First-principles data

SnIn2CdAs3P (space group Cm)
functional: PBEsol
conventional cell volume (Z = 2): 438.2 Å³

Al5NiSc (space group P4/mmm)
functional: r2SCAN
volume of the conventional unit cell: 112.4 Å³
number of atoms in the cell: 7
volume per atom: 16.06 Å³